DFT results

IrO2 (P42/mnm) by GGA-PBE => cell volume V (Z = 2) 65.22 Å³
MgGd2O4 (P-3m1) by r²SCAN => cell volume V (Z = 2) 188.9 Å³, volume per atom 13.49 Å³